{"formula": "V2TiH6", "sg": "Immm", "xc": "r²SCAN", "net magnetic moment [μB per formula unit]": 0.00}
{"formula": "AlGa2Zn2As3S2", "sg": "R3m", "xc": "HSE", "total magnetic moment [μB per formula unit]": 0.00}
{"formula": "ZrFe6Ge4", "sg": "R-3m", "xc": "GGA-PBEsol", "remark": "not the ground state", "total magnetic moment [μB per formula unit]": 10.18}
{"formula": "La5Ni2As", "sg": "P212121", "xc": "r²SCAN", "magnetic moment [μB per formula unit]": 0.00}
{"formula": "Mn6Si3Ge", "sg": "R3m", "xc": "r²SCAN", "remark": "another spin order may be lower", "net moment m per formula unit [μB]": 15.55}
{"formula": "AgTmF4", "sg": "P2_1/m", "xc": "r²SCAN", "remark": "4f moments left out", "magnetic moment [μB/formula unit]": 0.00}
{"formula": "SnRhCuS4", "sg": "Imma", "xc": "r2SCAN+rVV10", "magnetic moment [μB per formula unit]": 0.00}
{"formula": "MgSb4Te4", "sg": "P-3m1", "xc": "r2SCAN+rVV10", "total magnetic moment [μB/formula unit]": 0.00}